Task: estimate the DFT-r2SCAN result for Rb3KTe2 (P-4m2).
Answer: volume of the conventional unit cell 304.0 Å³, number of atoms in the cell 6 and volume per atom 50.66 Å³

Q: What does r2SCAN+rVV10 give for LaYNi2Te5 (Cmcm)?
A: The volume of the conventional unit cell (36 atoms) is 884.2 Å³.

Q: What does PET-OMat-S (machine-learned potential) give for Mg2YSnN (P4/mmm)?
A: The volume of the conventional unit cell is 93.88 Å³, the number of atoms in the cell is 5 and the volume per atom is 18.78 Å³.

Q: What does DFT-r2SCAN give for Ti2VCN2 (R3m)?
A: The volume of the conventional unit cell (hexagonal axes, 18 atoms) is 169.0 Å³.

Q: What does r2SCAN+rVV10 give for Sr2I3Br (P21)?
A: The volume of the conventional unit cell is 469.6 Å³ and the number of formula units Z is 2.

Task: estimate the SCAN result for PbGe2Se2Te (P3m1).
Answer: volume of the conventional unit cell 158.5 Å³, number of formula units Z 1 and volume per atom 26.41 Å³

Q: What does DFT-HSE06 give for Li2HgSiS3Se (Cm)?
A: The volume of the conventional unit cell is 342.3 Å³, the number of formula units Z is 2 and the volume per atom is 21.39 Å³.

Task: estimate the vdW-DF3-opt1 result for Cs4BeAs2 (R-3m).
Answer: volume of the conventional unit cell (hexagonal axes) 857.2 Å³ and number of atoms in the cell 21

Q: What does rev-vdW-DF2 give for InSbTe3 (P2/m)?
A: The volume of the conventional unit cell is 318.0 Å³, the number of formula units Z is 2 and the volume per atom is 31.80 Å³.

Task: estimate the SOGGA11 result for TiZr2Si2 (P4/mbm).
Answer: volume of the conventional unit cell (Z = 2) 182.6 Å³

Task: estimate the DFT-PBEsol result for HfSi (Cmmm).
Answer: volume of the conventional unit cell (Z = 2) 68.06 Å³

Q: What does DFT-PBEsol give for NaMgNdHg (F-43m) (remark: not the ground state)?
A: The volume of the conventional unit cell is 417.9 Å³ and the number of atoms in the cell is 16.

Q: What does DFT-r2SCAN give for HfSi3C2Ge2 (P-4m2)?
A: The volume of the conventional unit cell is 121.0 Å³ and the number of formula units Z is 1.

Q: What does r2SCANh give for langasite-type Ba3Ga3NbSi2O14?
A: The volume of the conventional unit cell (23 atoms) is 326.1 Å³.

Task: estimate the r2SCAN+rVV10 result for Ba5La3Sb6 (P21).
Answer: volume of the conventional unit cell (28 atoms) 1039 Å³ and volume per atom 37.11 Å³

Task: estimate the DFT-r2SCAN result for RuCuAl (F-43m).
Answer: volume of the conventional unit cell (Z = 4) 179.3 Å³